Simulation summary

Ga2GeTe2(01-14) slab [P-3m1, trigonal] by r2SCAN+rVV10 → surface energy 0.68 J/m²
Th3P4-type trizirconium tetranitride(110) slab, top layer half a plane of Zr, then ZrN, from the bulk band edges by r2SCAN meta-GGA → surface electron affinity 1.93 eV
Sc5Bi4Se [I4/mmm, tetragonal] by r2SCAN+rVV10 → density 7.42 g/cm³, energy above competing phases 40 meV/atom, cohesive energy 4.42 eV/atom, states at Fermi level 0.28 per eV per atom
SrSmAlO4 [I4mm, tetragonal] by HSE06 hybrid DFT (remark: 4f levels left out) → computed band gap 4.93 eV
NiGa2Al6 [P-62m, hexagonal] by r2SCAN meta-GGA (remark: metallic, and in good metals electrons carry most of the heat) → bulk over shear modulus 1.49, longitudinal sound speed 6.30 km/s, transverse sound speed 3.75 km/s, mean sound speed 4.15 km/s, Debye temperature 492 K, minimum lattice thermal conductivity 1.2 W/(m K)
C5H8ClN3 [C2/m, monoclinic] by r2SCAN+rVV10 (remark: without LO-TO splitting) → highest zone-center phonon 3588 cm⁻¹
La3MnWO6S3 [P6_3/m, hexagonal] by r2SCAN meta-GGA → energy above hull 0.0 meV/atom, cohesive energy 6.26 eV/atom, density 6.53 g/cm³, formation energy with spin-orbit coupling -2.766 eV/atom
SrCu9Sn4 [I4/mcm] by r2SCAN meta-GGA → bulk modulus 103 GPa
BaNiAl4 [Cmcm, orthorhombic] by r2SCAN meta-GGA → nearest neighbours (Ni–Al) 2.34 Å, nearest neighbours (Al–Al) 2.61 Å, nearest neighbours (Ba–Al) 3.30 Å
YSbSe3 [P2_1/m, monoclinic] by r2SCAN+rVV10 → rms displacement along one axis at 0 K (Y) 0.042 Å, rms displacement along one axis at 0 K (Sb) 0.042 Å, rms displacement along one axis at 0 K (Se) 0.045 Å
manganese(II) carbonate (MnCO3) [P2/c, monoclinic], absolute temperature 300 K by r2SCAN+U → frequency below which heat is carried (50%) 72 cm-1, frequency below which heat is carried (90%) 221 cm-1
Ba2CuTeO6 [I4/mmm, tetragonal] by r2SCAN+U → mean Bader basin volume (Ba) 21.4 Å³, mean Bader basin volume (Cu) 9.3 Å³, mean Bader basin volume (Te) 8.4 Å³, mean Bader basin volume (O) 12.6 Å³